Computed values

Within PET-MAD-S 1.6 (machine-learned potential), InGaAlN<sub>3</sub> (Cm, No. 8) is found to have a unit cell volume of 294.8 Å³, a number of atoms in the cell of 24 and a volume per atom of 12.28 Å³.

La<sub>4</sub>Rh<sub>4</sub>AlIn (C2/m, No. 12) was studied in optPBE-vdW, where its cell volume equals 466.0 Å³ and its number of formula units Z equals 2.

Within vdW-DF-cx, Pd<sub>3</sub>NiAu<sub>2</sub> (P4/mmm, No. 123) is found to have a conventional cell volume (Z = 1) of 89.58 Å³.

LaCuO (P4/nmm) was studied in DFT (r2SCAN), where its unit-cell volume equals 119.4 Å³ and its number of atoms in the cell equals 6.

CsGdZnTe<sub>3</sub> (Cmcm, No. 63) was studied in PBE0, where its unit cell volume (24 atoms) equals 906.7 Å³ and its volume per atom equals 37.78 Å³.

Within r²SCAN+rVV10, ScHfBi2 (P-3m1) is found to have a conventional cell volume of 106.8 Å³ and a number of atoms in the cell of 4.

chalcopyrite CuAlSe2 (I-42d) was studied in DFT (PBE), where its volume of the conventional unit cell equals 355.7 Å³ and its number of atoms in the cell equals 16.

Zr<sub>2</sub>MoGe<sub>6</sub> (C222, No. 21) was studied in DFT (PBEsol), where its unit cell volume (Z = 2) equals 299.0 Å³ and its volume per atom equals 16.61 Å³.

Within DFT (PBEsol), MgZn<sub>5</sub>Se<sub>6</sub> (R3, No. 146) is found to have a cell volume (hexagonal axes) of 825.3 Å³ and a number of formula units Z of 3.

ordered Sn<sub>0.75</sub>Ge<sub>0.25</sub> (I-42d, No. 122) was studied in DFT (r2SCAN), where its unit cell volume (16 atoms) equals 406.2 Å³ and its volume per atom equals 25.39 Å³.

AuP (Imma, No. 74) was studied in DFT (PBEsol), where its conventional cell volume (Z = 4) equals 159.5 Å³.

LiAg<sub>2</sub>InCl<sub>6</sub> (R3, No. 146) was studied in PET-MAD-S 1.6 (machine-learned potential), where its cell volume (hexagonal axes) equals 683.3 Å³ and its number of atoms in the cell equals 30.

Within DFT (r2SCAN), NdCu4Al8 (I4/mmm) is found to have a unit-cell volume (Z = 2) of 396.2 Å³.

Within hybrid DFT (HSE06), Hf2PtPb (P4/mmm) is found to have a unit cell volume (Z = 1) of 79.93 Å³.

Within DFT (r2SCAN), La<sub>2</sub>Zn<sub>6</sub>Ge<sub>3</sub> (P-62m, No. 189) is found to have a volume of the conventional unit cell (11 atoms) of 210.0 Å³ and a volume per atom of 19.09 Å³.

SrLaNiO<sub>4</sub> (Cmcm, No. 63) was studied in DFT (r2SCAN), where its unit cell volume equals 360.6 Å³, its number of atoms in the cell equals 28 and its volume per atom equals 12.88 Å³.

Ca<sub>4</sub>Mg<sub>2</sub>Te<sub>5</sub>S (C2/m, No. 12) was studied in hybrid DFT (HSE06), where its cell volume V equals 695.1 Å³, its number of formula units Z equals 2 and its volume per atom equals 28.96 Å³.

Within r²SCAN+rVV10, Rb<sub>2</sub>PtS<sub>2</sub> (Immm, No. 71) is found to have a unit-cell volume (Z = 2) of 257.8 Å³.

Within DFT (PBEsol), K<sub>2</sub>PbCuCl<sub>6</sub> (Fm-3m, No. 225) is found to have a unit-cell volume (40 atoms) of 1071 Å³.

Within DFT (PBEsol), ThMn<sub>2</sub>Ge<sub>2</sub> (I4/mmm, No. 139) is found to have a volume of the unit cell of 169.4 Å³ and a number of formula units Z of 2.

Within vdW-DF3-opt2, C15 HfZn<sub>2</sub> (Fd-3m, No. 227) is found to have a unit cell volume of 385.0 Å³ and a number of atoms in the cell of 24.

Within r²SCAN+rVV10, V<sub>3</sub>Mn<sub>4</sub>Al (Pmmm, No. 47) is found to have a unit-cell volume of 106.9 Å³ and a number of atoms in the cell of 8.

ordered AlP<sub>0.8</sub>Sb<sub>0.2</sub> (I-4, No. 82) was studied in DFT (PBEsol), where its volume of the unit cell (20 atoms) equals 438.4 Å³.

Within DFT (r2SCAN), Ba<sub>2</sub>HgSbO<sub>6</sub> (R-3, No. 148) is found to have a unit cell volume (hexagonal axes, 30 atoms) of 447.9 Å³ and a volume per atom of 14.93 Å³.

Within DFT (r2SCAN), Dy1 Ga1 Ni2 (Pna21, #33) is found to have a unit cell volume of 250.2 Å³ and a number of formula units Z of 4.

Within MACE-MPA-0+D3(BJ) (machine-learned potential), ordered Sc<sub>0.5</sub>In<sub>0.5</sub>N (R-3m, No. 166) is found to have a cell volume V (hexagonal axes, 12 atoms) of 142.0 Å³.

SrPd<sub>2</sub>Au<sub>4</sub> (I4/mmm, No. 139) was studied in DFT (PBEsol), where its volume of the unit cell equals 260.0 Å³ and its number of formula units Z equals 2.

Within r²SCAN+U, Ru<sub>2</sub>VO<sub>4</sub>F<sub>2</sub> (Pmn2<sub>1</sub>, No. 31) is found to have a conventional cell volume (Z = 2) of 198.4 Å³.

CaTe (F-43m, No. 216) was studied in DFT-LDA, where its volume of the unit cell (Z = 4) equals 332.8 Å³.

V3Se3S (Cm) was studied in DFT (PBEsol) (remark: doubtful: it relaxed to a cell whose proportions differ from the given one's by over 8%), where its volume of the unit cell equals 231.0 Å³, its number of formula units Z equals 2 and its volume per atom equals 16.50 Å³.

Within r²SCAN+D3(BJ), AgS2 (Fmmm) is found to have a unit cell volume (Z = 8) of 494.8 Å³.

TlSc<sub>3</sub>Te<sub>5</sub> (C2/m, No. 12) was studied in hybrid DFT (HSE06), where its unit cell volume (36 atoms) equals 1176 Å³.